Calculated properties

| formula | space group | case | functional | remark | result | measured |
|---|---|---|---|---|---|---|
| beta-Si3N4 | P63/m | O on N's site next to a vacancy of N | PBE0 | - | transition level (2+/0) above Ev 2.38 eV; acceptor level (0/−) above Ev 4.54 eV | - |
| cubic RhCoTiHf | No. 216 | - | DFT-r2SCAN | - | G-modulus 67.5 GPa; Young's modulus E 179 GPa; Poisson coefficient 0.33; theoretical density 10.4 g/cc; hydrostatic bulk modulus 173 GPa; elastic anisotropy index Aᵁ 0.00 | - |
| tetragonal Ga₂SiSe | No. 122 | - | HSE06 + spin-orbit coupling | - | intrinsic electrical conductivity divided by the relaxation time at 900 K 0.00035 ×10¹⁸ per Ω m s | - |
| CaMgSi2O6 | C2/c | - | DFT-r2SCAN | - | energy above the convex hull 80 meV/atom; E_coh per atom 6.13 eV per atom; theoretical density 2.89 g/cc | density = 3.3 g/cm³ (diopside, specific gravity) |
| triclinic Ba₂Se₃S | No. 1 | - | r2SCAN+rVV10 | - | root-mean-square displacement of Ba along one axis at 298 K 0.125 Å; root-mean-square displacement of Se along one axis at 298 K 0.135 Å; root-mean-square displacement of S along one axis at 298 K 0.138 Å | - |
| Na2NiVF7 | Imma | - | r2SCAN+U shifted to the HSE06 gap | - | long-wavelength refractive index 1.46; ion-clamped dielectric constant 2.12; real part of the complex refractive index at 589 nm 1.47; birefringence Δn at long wavelengths 0.012; birefringence at 589 nm 0.012; Vd 66 | - |
| beta-molybdenum ditelluride | - | - | r2SCAN+rVV10 | - | vibrational free energy at 50 K 27 meV/atom; vibrational free energy at 100 K 22 meV/atom; vibrational free energy at 200 K 1 meV/atom; vibrational free energy at 298 K -32 meV/atom; vibrational free energy at 600 K -177 meV/atom; vibrational free energy at 1000 K -428 meV/atom | - |
| tetragonal MoTa₂Si₂ | No. 127 | - | PET-OMAD-S (machine-learned potential) | - | lowest optical phonon frequency at Γ (imaginary shown as negative) 88.14 cm-1 | - |
| La5As4Bi | I4/mmm | - | DFT-PBEsol | - | DOS near EF (about ±0.2 eV) 0.105 states/eV per atom; Hill shear modulus 38.47 GPa; Hill-averaged Young's modulus 96.73 GPa; second-order elastic constant C11 114.5 GPa; second-order elastic constant C12 64.29 GPa; second-order elastic constant C13 19.52 GPa | - |
| trigonal Zn₂Mg₂S₃Se | No. 156 | [11-20] axis strained uniaxially by +2% | DFT-PBEsol | - | computed energy band gap 1.74 eV | - |
| CrAsO4 | Pnma | - | r2SCAN+U | - | Cr-site Vzz -6.29 ×10²¹ V/m²; quadrupole asymmetry parameter for chromium 0.73; modulus of the chromium nuclear quadrupole coupling e²Qq/h 22.8 MHz; highest ν_NQR(Cr) 12.4 MHz; As-site Vzz -5.50 ×10²¹ V/m²; quadrupole asymmetry parameter for arsenic 0.47 | - |
| monoclinic TaSnZrSe₄Te₂ | No. 8 | - | HISS | - | computed energy band gap 0.00 eV | - |
| Sn4WO11 | P-1 | - | Boltzmann equation in r2SCAN | - | relative coherence contribution to the lattice thermal conductivity at room temperature (BTE, r2SCAN) 3.20 %; lattice thermal conductivity anisotropy ratio κ_max/κ_min at room temperature (BTE, r2SCAN) 1.77; lattice thermal conductivity along the least conductive direction at room temperature (r2SCAN) 8.80 W/(m K); average phonon broadening relative to mode frequency at room temperature from the BTE with the r2SCAN functional 0.95 %; direction-averaged lattice contribution to the thermal conductivity at room temperature from Boltzmann transport theory at the r2SCAN level 12.42 W/(m K) | - |
| wurtzite-structured AlN(11−20) with a Pd(001) overlayer | - | - | r2SCAN+rVV10 | this method failed its lab check | ideal work of separation (W_sep) 2.45 J/m2; work of adhesion (capped at twice the metal surface energy) 2.45 J/m2; θc 80 deg | - |
| orthorhombic Hg₃K₃Rb₃Te₂Se | No. 44 | - | DFT-r2SCAN | doubtful | CBM effective mass 0.46 mₑ | - |
| TiBi2 | Fddd | (100) surface, 8.6 Å film | DFT-r2SCAN | - | nearest-neighbor distance averaged over all atoms 2.876 Å; film thickness t from the outermost nuclear positions 7.623 Å; smallest interatomic separation 2.782 Å | - |
| orthorhombic Fe₄Mn(011) slab | No. 69 | - | DFT-r2SCAN | - | specific surface energy 2.22 J/m2 | - |
| orthorhombic Ga₈Ag₃Er₃ | No. 71 | - | DFT-r2SCAN | metallic, and in good metals electrons carry most of the heat | bulk-to-shear modulus ratio 1.82; longitudinal wave speed cL 4.22 km/s; transverse acoustic velocity 2.38 km/s; mean acoustic wave velocity 2.65 km/s; Debye temperature TD 298 K; lower limit of lattice thermal conductivity 0.72 W/(m K) | - |
| tetragonal B₂AsP | No. 122 | - | DFT-r2SCAN | - | centroid of the B-projected phonon DOS 661 cm-1; centroid of the As-projected phonon DOS 244 cm-1; centroid of the P-projected phonon DOS 413 cm-1 | - |
| orthorhombic rubidium triborate | No. 19 | - | DFT-r2SCAN | - | hole effective mass along a 8.7 mₑ; hole effective mass along [001] 14 mₑ; hole effective mass along the b axis 23 mₑ | - |
| tetragonal Cu₂PrLaO₂S₂ | No. 99 | - | DFT-r2SCAN | 4f levels left out | energy above the convex hull 3 meV/atom; theoretical density 6.23 g/cc | - |
| LaRuAl5 | P4/mmm | - | DFT-r2SCAN | - | bulk modulus K 90 GPa | - |
| tetragonal Al₈Cu₄Ca | No. 139 | start: PBEsol | G0W0@PBEsol | - | excited-electron lifetime at 2 eV from one-shot GW on top of PBEsol 12.9 fs; electron inelastic mean free path at 2 eV (G0W0 on top of PBEsol) 9.7 nm; PBEsol+G0W0 quasiparticle lifetime of holes 2 eV below the Fermi level 14.8 fs; hole inelastic mean free path at 2 eV (G0W0 on top of PBEsol) 8.1 nm; electron inelastic mean free path at 5 eV (G0W0 on top of PBEsol) 1.3 nm | - |
| rhombohedral ZrPu₃Tl₄S₈ | No. 166 | - | r2SCAN+rVV10 | - | Tl-6s N(EF) per eV per Tl atom 0.004; Tl-6p N(EF) per eV per Tl atom 0.059; Pu-6d N(EF) per eV per Pu atom 0.25; Pu-5f N(EF) per eV per Pu atom 1.81; Zr-4d N(EF) per eV per Zr atom 0.56; S-3p N(EF) per eV per S atom 0.042 | - |